| Formula | Symmetry | Method | Remark | Result |
|---|---|---|---|---|
| PtGaTaTe5 | C2/m | r²SCAN+rVV10 | - | total magnetic moment 0.00 μB/formula unit |
| FeZrP | Pnma | r2SCAN | - | magnetic moment per formula unit 0.00 μB |
| MoCr2ZrN4 | P3m1 | PBEsol | not the ground state | net magnetic moment 3.46 μB/formula unit |
| RbFeTe2 | I4/mcm | PBE | - | net moment 0.00 μB/formula unit |
| Zn2SnCuO4 | Pmm2 | r2SCAN | another spin order may be lower | total magnetic moment per formula unit 1.00 μB |
| HfTi2Cr2N5 | R3m | LDA | another spin order may be lower | total magnetic moment 4.32 μB per formula unit |
| TaNa3P2 | Ibam | r²SCAN+rVV10 | - | net moment per formula unit 0.00 μB |
| Pu4As3P | Pm-3m | LDA (VWN) | another spin order may be lower | magnetic moment 19.84 μB/formula unit |